First-principles data

With r2SCAN meta-GGA, we obtain for Mg3MnN4 [Pmn21] a square root of the a-axis mean-square displacement of Mg at 298 K of 0.079 Å, a square root of the b-axis mean-square displacement of Mg at 298 K of 0.078 Å, a root mean square atomic displacement (Mg, ∥ c, 298 K) of 0.091 Å, a square root of the a-axis mean-square displacement of Mn at 298 K of 0.060 Å, a square root of the b-axis mean-square displacement of Mn at 298 K of 0.059 Å and a root mean square atomic displacement (Mn, ∥ c, 298 K) of 0.062 Å.
With r2SCAN meta-GGA, we obtain for NiAs-type MnSe a root mean square atomic displacement (Mn, ∥ c, 298 K) of 0.103 Å, a Mn RMS displacement ⊥ c at 298 K of 0.116 Å, a root mean square atomic displacement (Se, ∥ c, 298 K) of 0.092 Å and a Se RMS displacement ⊥ c at 298 K of 0.087 Å.
With r2SCAN meta-GGA, we obtain for TbFe2B2 [I4/mmm, tetragonal] a root mean square atomic displacement (Tb, ∥ c, 298 K) of 0.062 Å, a Tb RMS displacement ⊥ c at 298 K of 0.070 Å, a root mean square atomic displacement (Fe, ∥ c, 298 K) of 0.065 Å, a Fe RMS displacement ⊥ c at 298 K of 0.062 Å, a root mean square atomic displacement (B, ∥ c, 298 K) of 0.103 Å and a B RMS displacement ⊥ c at 298 K of 0.074 Å.
Calculations on KLiTiSe3 [C2/c, monoclinic] with r2SCAN+rVV10 yield a square root of the a-axis mean-square displacement of K at 298 K of 0.169 Å, a square root of the b-axis mean-square displacement of K at 298 K of 0.167 Å, a root mean square atomic displacement (K, ∥ c, 298 K) of 0.154 Å, a square root of the a-axis mean-square displacement of Li at 298 K of 0.202 Å, a square root of the b-axis mean-square displacement of Li at 298 K of 0.146 Å and a root mean square atomic displacement (Li, ∥ c, 298 K) of 0.206 Å.
With r2SCAN meta-GGA, we obtain for PN2H [P2_12_12_1, orthorhombic] a square root of the a-axis mean-square displacement of H at 298 K of 0.113 Å, a square root of the b-axis mean-square displacement of H at 298 K of 0.179 Å and a root mean square atomic displacement (H, ∥ c, 298 K) of 0.185 Å.
Calculations on O'3-NaNiO2 [C2/m, monoclinic] with r2SCAN+U yield a square root of the a-axis mean-square displacement of O at 298 K of 0.075 Å, a square root of the b-axis mean-square displacement of O at 298 K of 0.066 Å and a root mean square atomic displacement (O, ∥ c, 298 K) of 0.075 Å.
With r2SCAN meta-GGA, we obtain for Zr3Ni4Bi2Sb2 [I-42m, tetragonal] a root mean square atomic displacement (Zr, ∥ c, 298 K) of 0.067 Å, a Zr RMS displacement ⊥ c at 298 K of 0.065 Å, a root mean square atomic displacement (Ni, ∥ c, 298 K) of 0.073 Å, a Ni RMS displacement ⊥ c at 298 K of 0.073 Å, a root mean square atomic displacement (Bi, ∥ c, 298 K) of 0.063 Å and a Bi RMS displacement ⊥ c at 298 K of 0.080 Å.
With r2SCAN+U, we obtain for MnVP2O7 [C2, monoclinic] a square root of the a-axis mean-square displacement of P at 298 K of 0.067 Å, a square root of the b-axis mean-square displacement of P at 298 K of 0.075 Å, a root mean square atomic displacement (P, ∥ c, 298 K) of 0.068 Å, a square root of the a-axis mean-square displacement of O at 298 K of 0.101 Å, a square root of the b-axis mean-square displacement of O at 298 K of 0.104 Å and a root mean square atomic displacement (O, ∥ c, 298 K) of 0.100 Å.
With r2SCAN meta-GGA, we obtain for Zn3BeS4 [I-42m, tetragonal] a root mean square atomic displacement (Zn, ∥ c, 298 K) of 0.096 Å, a Zn RMS displacement ⊥ c at 298 K of 0.096 Å, a root mean square atomic displacement (Be, ∥ c, 298 K) of 0.093 Å, a Be RMS displacement ⊥ c at 298 K of 0.094 Å, a root mean square atomic displacement (S, ∥ c, 298 K) of 0.082 Å and a S RMS displacement ⊥ c at 298 K of 0.083 Å.
With r2SCAN meta-GGA, we obtain for PbMgF6 [R-3, rhombohedral] a root mean square atomic displacement (Pb, ∥ c, 298 K) of 0.085 Å, a Pb RMS displacement ⊥ c at 298 K of 0.092 Å, a root mean square atomic displacement (Mg, ∥ c, 298 K) of 0.092 Å, a Mg RMS displacement ⊥ c at 298 K of 0.099 Å, a root mean square atomic displacement (F, ∥ c, 298 K) of 0.128 Å and a F RMS displacement ⊥ c at 298 K of 0.124 Å.
With r2SCAN+U, we obtain for CsFe(SO4)2 [P-3, trigonal] a root mean square atomic displacement (Cs, ∥ c, 298 K) of 0.172 Å, a Cs RMS displacement ⊥ c at 298 K of 0.133 Å, a root mean square atomic displacement (Fe, ∥ c, 298 K) of 0.104 Å, a Fe RMS displacement ⊥ c at 298 K of 0.082 Å, a root mean square atomic displacement (S, ∥ c, 298 K) of 0.097 Å and a S RMS displacement ⊥ c at 298 K of 0.083 Å.
Calculations on CaTcO3 [Pnma, orthorhombic] with r2SCAN meta-GGA yield a square root of the a-axis mean-square displacement of O at 298 K of 0.077 Å, a square root of the b-axis mean-square displacement of O at 298 K of 0.079 Å and a root mean square atomic displacement (O, ∥ c, 298 K) of 0.077 Å.
With r2SCAN+U, we obtain for NaLaCoWO6 [P21] a square root of the a-axis mean-square displacement of Na at 298 K of 0.122 Å, a square root of the b-axis mean-square displacement of Na at 298 K of 0.138 Å, a root mean square atomic displacement (Na, ∥ c, 298 K) of 0.134 Å, a square root of the a-axis mean-square displacement of La at 298 K of 0.071 Å, a square root of the b-axis mean-square displacement of La at 298 K of 0.074 Å and a root mean square atomic displacement (La, ∥ c, 298 K) of 0.077 Å.
Calculations on LiBaAs [P-6m2, hexagonal] with r2SCAN+rVV10 yield a root mean square atomic displacement (Li, ∥ c, 298 K) of 0.132 Å, a Li RMS displacement ⊥ c at 298 K of 0.122 Å, a root mean square atomic displacement (Ba, ∥ c, 298 K) of 0.110 Å, a Ba RMS displacement ⊥ c at 298 K of 0.103 Å, a root mean square atomic displacement (As, ∥ c, 298 K) of 0.117 Å and an As RMS displacement ⊥ c at 298 K of 0.097 Å.
With r2SCAN meta-GGA, we obtain for Tb2FeC4 [Ibam, orthorhombic] a square root of the a-axis mean-square displacement of Tb at 298 K of 0.067 Å, a square root of the b-axis mean-square displacement of Tb at 298 K of 0.070 Å, a root mean square atomic displacement (Tb, ∥ c, 298 K) of 0.062 Å, a square root of the a-axis mean-square displacement of Fe at 298 K of 0.055 Å, a square root of the b-axis mean-square displacement of Fe at 298 K of 0.080 Å and a root mean square atomic displacement (Fe, ∥ c, 298 K) of 0.060 Å.
With r2SCAN+rVV10, we obtain for Ba2Ca2P2O [I4/mmm] a root mean square atomic displacement (O, ∥ c, 298 K) of 0.108 Å and an O RMS displacement ⊥ c at 298 K of 0.077 Å.
With r2SCAN meta-GGA, we obtain for SrCaSn [Pnma, orthorhombic] a square root of the a-axis mean-square displacement of Sn at 298 K of 0.111 Å, a square root of the b-axis mean-square displacement of Sn at 298 K of 0.102 Å and a root mean square atomic displacement (Sn, ∥ c, 298 K) of 0.107 Å.
Calculations on Ba5Nb3O3F20 [P63/m] with r2SCAN meta-GGA yield a root mean square atomic displacement (Ba, ∥ c, 298 K) of 0.106 Å, a Ba RMS displacement ⊥ c at 298 K of 0.105 Å, a root mean square atomic displacement (Nb, ∥ c, 298 K) of 0.093 Å, a Nb RMS displacement ⊥ c at 298 K of 0.085 Å, a root mean square atomic displacement (O, ∥ c, 298 K) of 0.157 Å and an O RMS displacement ⊥ c at 298 K of 0.102 Å.
Calculations on CaSn [Cmcm] with r2SCAN meta-GGA yield a square root of the a-axis mean-square displacement of Ca at 298 K of 0.110 Å, a square root of the b-axis mean-square displacement of Ca at 298 K of 0.109 Å, a root mean square atomic displacement (Ca, ∥ c, 298 K) of 0.113 Å, a square root of the a-axis mean-square displacement of Sn at 298 K of 0.112 Å, a square root of the b-axis mean-square displacement of Sn at 298 K of 0.105 Å and a root mean square atomic displacement (Sn, ∥ c, 298 K) of 0.098 Å.
With r2SCAN+rVV10, we obtain for Cs3AlTe3 [P2_1/c, monoclinic] a square root of the a-axis mean-square displacement of Te at 298 K of 0.171 Å, a square root of the b-axis mean-square displacement of Te at 298 K of 0.177 Å and a root mean square atomic displacement (Te, ∥ c, 298 K) of 0.164 Å.
Calculations on SrAg5 [P6/mmm, hexagonal] with r2SCAN meta-GGA yield a root mean square atomic displacement (Sr, ∥ c, 298 K) of 0.155 Å, a Sr RMS displacement ⊥ c at 298 K of 0.119 Å, a root mean square atomic displacement (Ag, ∥ c, 298 K) of 0.098 Å and an Ag RMS displacement ⊥ c at 298 K of 0.120 Å.
Calculations on CaMgNiF6 [P-31c] with r2SCAN+U yield a root mean square atomic displacement (Ca, ∥ c, 298 K) of 0.078 Å, a Ca RMS displacement ⊥ c at 298 K of 0.089 Å, a root mean square atomic displacement (Mg, ∥ c, 298 K) of 0.097 Å, a Mg RMS displacement ⊥ c at 298 K of 0.081 Å, a root mean square atomic displacement (Ni, ∥ c, 298 K) of 0.092 Å and a Ni RMS displacement ⊥ c at 298 K of 0.077 Å.
Calculations on ScZn2 [P63/mmc] with r2SCAN meta-GGA yield a root mean square atomic displacement (Sc, ∥ c, 298 K) of 0.091 Å, a Sc RMS displacement ⊥ c at 298 K of 0.089 Å, a root mean square atomic displacement (Zn, ∥ c, 298 K) of 0.086 Å and a Zn RMS displacement ⊥ c at 298 K of 0.088 Å.
With r2SCAN+U+rVV10, we obtain for KMgTiCl6 [C2/c, monoclinic] a square root of the a-axis mean-square displacement of K at 298 K of 0.176 Å, a square root of the b-axis mean-square displacement of K at 298 K of 0.175 Å, a root mean square atomic displacement (K, ∥ c, 298 K) of 0.149 Å, a square root of the a-axis mean-square displacement of Mg at 298 K of 0.140 Å, a square root of the b-axis mean-square displacement of Mg at 298 K of 0.134 Å and a root mean square atomic displacement (Mg, ∥ c, 298 K) of 0.200 Å.
With r2SCAN meta-GGA, we obtain for Li2AgSbS4 [I-4, tetragonal] a root mean square atomic displacement (S, ∥ c, 298 K) of 0.134 Å and a S RMS displacement ⊥ c at 298 K of 0.132 Å.
With r2SCAN meta-GGA, we obtain for Nb2Ir2InSb [I-42d, tetragonal] a root mean square atomic displacement (Nb, ∥ c, 298 K) of 0.058 Å, a Nb RMS displacement ⊥ c at 298 K of 0.058 Å, a root mean square atomic displacement (Ir, ∥ c, 298 K) of 0.059 Å, an Ir RMS displacement ⊥ c at 298 K of 0.059 Å, a root mean square atomic displacement (In, ∥ c, 298 K) of 0.066 Å and an In RMS displacement ⊥ c at 298 K of 0.067 Å.
Calculations on YBiTe3 [P2_1/m, monoclinic] with r2SCAN+rVV10 yield a square root of the a-axis mean-square displacement of Te at 298 K of 0.116 Å, a square root of the b-axis mean-square displacement of Te at 298 K of 0.111 Å and a root mean square atomic displacement (Te, ∥ c, 298 K) of 0.125 Å.